DFT results

open-framework silicon (Si24)
functional: r2SCAN with spin–orbit coupling
remark: The undoped crystal's own electrons and holes change the coefficient by 10 μV/K or more up to 10¹⁹ per cm³ at 900 K, and the second set's often at heavier doping and lower temperature too. Those values hang on the gap, and on giving electrons and holes the same relaxation time. r2SCAN usually makes a gap too narrow. HSE06 gives these bands a gap of 1.03 eV
undoped conductivity over relaxation time (a, 600 K): 0.025 ×10¹⁸ per Ω m s
undoped conductivity over relaxation time (a, 900 K): 0.40 ×10¹⁸ per Ω m s
undoped conductivity over relaxation time (b, 600 K): 0.0057 ×10¹⁸ per Ω m s
undoped conductivity over relaxation time (b, 900 K): 0.091 ×10¹⁸ per Ω m s
undoped conductivity over relaxation time (c, 600 K): 0.0018 ×10¹⁸ per Ω m s
undoped conductivity over relaxation time (c, 900 K): 0.033 ×10¹⁸ per Ω m s

CdIn2SnAs4 (I-42m)
functional: HSE06 with spin–orbit coupling
undoped conductivity over relaxation time (300 K): 0.0026 ×10¹⁸ per Ω m s
undoped conductivity over relaxation time (600 K): 0.13 ×10¹⁸ per Ω m s
undoped conductivity over relaxation time (900 K): 0.57 ×10¹⁸ per Ω m s

Sn3TeS8 (R-3m)
functional: r2SCAN with spin–orbit coupling
remark: The undoped crystal's own electrons and holes change the coefficient by 10 μV/K or more up to 10¹⁹ per cm³ at 600 K and up to 10¹⁹ at 900 K, and the second set's often at heavier doping and lower temperature too. Those values, of which some even have their sign reversed, hang on the gap, and on giving electrons and holes the same relaxation time. r2SCAN usually makes a gap too narrow. HSE06 gives these bands a gap of 0.96 eV
undoped conductivity over relaxation time (a, 300 K): 0.00012 ×10¹⁸ per Ω m s
undoped conductivity over relaxation time (a, 600 K): 0.068 ×10¹⁸ per Ω m s
undoped conductivity over relaxation time (a, 900 K): 0.67 ×10¹⁸ per Ω m s
undoped conductivity over relaxation time (c, 300 K): 5.6e-05 ×10¹⁸ per Ω m s
undoped conductivity over relaxation time (c, 600 K): 0.032 ×10¹⁸ per Ω m s
undoped conductivity over relaxation time (c, 900 K): 0.32 ×10¹⁸ per Ω m s

Ca$_3$BN$_3$ (P4/mmm)
functional: HSE06 with spin–orbit coupling
undoped conductivity over relaxation time (a, 900 K): 0.0024 ×10¹⁸ per Ω m s
undoped conductivity over relaxation time (c, 900 K): 0.0018 ×10¹⁸ per Ω m s